Computed values

Calculations on tetragonal ordered Hf0.25Ti0.75N in P4/mmm with DFT (PBEsol) yield a resistivity from phonons at 300 K (in the basal plane) of 19.73 μΩ cm, a resistivity from phonons at 300 K (along c) of 23.85 μΩ cm, an electron-phonon coupling constant λ of 0.821 and an electrons' mean free path at 300 K of 3.427 nm.
Calculations on monoclinic bismuth hafnium tantalum oxide BiHfTaO6 in Pc with r2SCAN meta-GGA yield a calculated least direct gap of 4.27 eV.
Calculations on Rb2MnI4 in P21/m with r2SCAN+U (remark: the magnetic order is undecided) yield a largest atomic moment of 4.51 μB, a magnetisation of 0.00 T and a lead of parallel spins over the best other order of 0.0 meV per magnetic atom.
Calculations on Li3Cl in P63/m with r2SCAN meta-GGA yield a volume of 28.0 Å³ per atom.
Calculations on zinc-blende CdSe in F-43m with AM05+U yield a hole mass (harmonic mean over directions) of 0.150 m_e. Experiment gives CdSe (P63mc) a hole mass of 0.6 m_e (density-of-states).
Calculations on calcite-type VBO3 in R-3c with r2SCAN meta-GGA yield a density of 4.07 g/cm³, an energy above competing phases of -13 meV/atom and a cohesive energy of 6.52 eV/atom.
With GW (G₀W₀@PBE), we obtain for cubic zinc sulfide ZnS in F-43m (same cell size and shape as ZnSe) a calculated smallest direct gap of 2.588 eV. As measured, unstrained ZnS (zinc blende, F-43m) has a band gap of 3.7 eV.
Calculations on cubic BAs (under biaxial strain of +2.4% in the (001) plane, other dimensions fixed) with DFT (PBEsol) yield a calculated band gap of 0.79 eV. Experimentally, unstrained BAs (F-43m) has a band gap of 1.8 eV (approximate value).
With r2SCAN+rVV10, we obtain for tetragonal Rb2KO(NO2) in I4cm a magnetic moment of 0.00 μB per atom.
With r2SCAN+rVV10, we obtain for orthorhombic NH4SnCl3 in Pnma a volume of 16.0 Å³ per atom.
Calculations on the indium antimonide InSb with DFT (PBEsol) yield a lattice constant a of 6.522 Å, a density of 5.665 g/cm³, a mean distance to the nearest neighbour of 2.824 Å and a mean distance from Sb to its 4 nearest neighbours of 2.824 Å. Measurements on it find a = 6.479 Å (sphalerite, 298 K) and a density of 5780 kg/m³ (zincblende, 298 K).
Calculations on hexagonal K3Sb with HSE06@PBE yield a calculated smallest direct gap of 0.951 eV. As measured, it has a band gap of 1.1 eV (α).